Simulation summary

Compound; Symmetry; Method; Magnetic moment [μB per formula unit]
MnPd2As; Fm-3m; r²SCAN; 4.38